Computed values

Crystal & Symmetry & Functional & Result \\
\hline
Na2ScRuO6 & Fm-3m & r²SCAN & cell volume V (40 atoms) 482.2 Å³ \\
PbKCl₃ & Pnma & r²SCAN+rVV10 & unit-cell volume (Z = 4) 613.0 Å³ \\
LiSi₃B & Pnma & r²SCAN & unit cell volume 285.2 Å³; number of formula units Z 4 \\
Zn₂HgMgTe₄ & I-42m & AM05 & unit cell volume 514.5 Å³; number of formula units Z 2 \\
niobium monoarsenide (NbAs) & I4₁md & r²SCAN & conventional cell volume (Z = 4) 140.7 Å³ \\
MoW & Cmme & LDA & cell volume 122.7 Å³; number of formula units Z 4 \\
Mg₁₄SiPb & Amm2 & GGA-PBE & cell volume V (32 atoms) 724.3 Å³ \\
germanium ditelluride (GeTe₂) & Fdd2 & WC & conventional cell volume 2511 Å³; number of formula units Z 24 \\